Task: estimate the Boltzmann equation in PET-MAD, on a structure that the potential relaxed and DFT didn't result for rhombohedral LaCuO₂ (R3̄m, No. 166) (temperature: 300).
Answer: relative coherence contribution to the lattice thermal conductivity at room temperature (BTE, machine-learned potential) 0.84 %, four-phonon scattering fraction for heat-carrying phonons at room temperature (BTE, MLIP) 19.5 %, MFP below which phonons contribute 50% of κ_lat at room temperature (ML potential, BTE) 154.8 nm, lattice thermal conductivity along the a axis at room temperature from the Boltzmann transport equation with a machine learning interatomic potential 14.14 W/mK, κ_ph,b (300 K, MLIP + BTE) 14.14 W/mK and MLIP-based BTE lattice thermal conductivity along c at room temperature 15.94 W/mK

Q: What does Boltzmann equation in PET-MAD, on a structure that the potential relaxed and DFT didn't give for orthorhombic TiNI (Pmmn, No. 59) (temperature: 300)?
A: The relative coherence contribution to the lattice thermal conductivity at room temperature (BTE, machine-learned potential) is 1.00 %, the four-phonon scattering fraction for heat-carrying phonons at room temperature (BTE, MLIP) is 10.0 %, the MFP below which phonons contribute 50% of κ_lat at room temperature (ML potential, BTE) is 30.9 nm, the lattice thermal conductivity along the a axis at room temperature from the Boltzmann transport equation with a machine learning interatomic potential is 14.63 W/mK, the κ_ph,b (300 K, MLIP + BTE) is 15.14 W/mK and the MLIP-based BTE lattice thermal conductivity along c at room temperature is 1.30 W/mK.

Task: estimate the Boltzmann equation in PET-MAD, on a structure that the potential relaxed and DFT didn't result for rhombohedral ZnSi₂S (R3m, No. 160) (temperature: 300).
Answer: relative coherence contribution to the lattice thermal conductivity at room temperature (BTE, machine-learned potential) 0.40 %, four-phonon scattering fraction for heat-carrying phonons at room temperature (BTE, MLIP) 9.4 %, MFP below which phonons contribute 50% of κ_lat at room temperature (ML potential, BTE) 78.8 nm, lattice thermal conductivity along the a axis at room temperature from the Boltzmann transport equation with a machine learning interatomic potential 24.67 W/mK, κ_ph,b (300 K, MLIP + BTE) 24.67 W/mK and MLIP-based BTE lattice thermal conductivity along c at room temperature 19.25 W/mK